At the DFT (r2SCAN) level, Au₄Na₄Rb₃ (space group No. 71) shows an average Rb Bader charge of 0.70 e, an average Na Bader charge of 0.74 e and an average Au Bader charge of -1.27 e.
At the DFT (r2SCAN) level, Cr₂S₃ (space group No. 11) shows a formation energy of -1.03 eV atom⁻¹. Experiment gives Cr2S3 (phase not stated) a formation enthalpy of -432.3 kJ/mol (298.15 K).
At the DFT (r2SCAN) level, Al₂SiU (space group No. 123) shows a magnitude of the spin contribution to the uranium magnetic moment in the presence of SOC of 1.83 Bohr magnetons.
At the r2SCAN with HSE06 band edges level, a Zr-for-La substitution in orthorhombic LaO₃Sc (at the defect's most favorable μ limit) shows an E_f(q = +1, EF = E_VBM) of -3.07 eV, an E_f(q = 0, EF = E_VBM) of 1.93 eV and an E_f(q = -1, EF = E_VBM) of 7.33 eV.
At the DFT (r2SCAN) level, As₄Ga₃In (space group No. 25) (+1% biaxial strain parallel to (010)) shows a volume per atom of 24.4 Å^3/atom.
At the r2SCAN+D3(BJ)-ATM level, the Ag₃Zr₂(100) surface (space group No. 129) (3.5 Å thick film) shows a surface energy of 1.84 J/m^2.
At the r2SCAN+rVV10 level, C₄H₁₄F₂N₂O₁₀P₂U₂ (space group No. 2) shows an RMS atomic displacement (U, a axis, 298 K) of 0.121 Å, an rms displacement u_rms of U along [010] at T = 298 K of 0.092 Å, an rms thermal displacement of U atoms parallel to c at 298 K of 0.126 Å, an RMS atomic displacement (C, a axis, 298 K) of 0.152 Å, an rms displacement u_rms of C along [010] at T = 298 K of 0.149 Å and an rms thermal displacement of C atoms parallel to c at 298 K of 0.149 Å.
At the DFT-PBEsol level, Be₅MgS₂Te₄ (space group No. 156) (-3% strain applied along the [0001] axis) shows a volume per atom of 20.5 Å^3/atom.
At the SOGGA level, an Y-for-Hf substitution (site 2 of 2) in Hf₂Ni₃Pt₃ (space group No. 194) (site fraction 1/12) shows a density of states within about 0.4 eV of the Fermi energy of 0.386 states/eV per atom.
According to r2SCAN+rVV10, EuCl3 (space group P21/m) has a spin splitting between the valence band edges of 0.14 eV and an E_CBM(opposite spin) − E_CBM of 4.31 eV.
At the mTASK level, TeP2O6F2 (space group P-3) (remark: doubtful) shows a CBM effective mass of 1.73 m₀.
According to r2SCAN+SOC, InPS3 (space group Immm) has a volume per atom of 24.9 Å^3/atom.